Computed values

CsAgAsSe3 (C2/m) | r²SCAN+rVV10 | volume per atom 30.3 Å^3/atom
FeNi$_{2}$Pd$_{9}$ (P4/mmm) | r²SCAN | site-projected magnetic moment of Fe 3.55 Bohr magnetons | site-projected magnetic moment of Ni 1.03 Bohr magnetons